DFT results

A slab model of the (110) surface of intermetallic Ni4Zn (parent-cubic {210} orientation, thickness of about 12 Å, with replacement of the outermost nickel by platinum) was studied in PBEsol+DMFT, where its electronic heat capacity coefficient equals 53.90 mJ/(mol K²).